DFT results

compound & method & remark & density of the insulating layer [g/cm3] & ε_inf (insulator) \\
\hline
a-ScTaO4/SiGe interface & r²SCAN & a learned potential made the glass; this method failed its lab check & 5.611 & 3.879 \\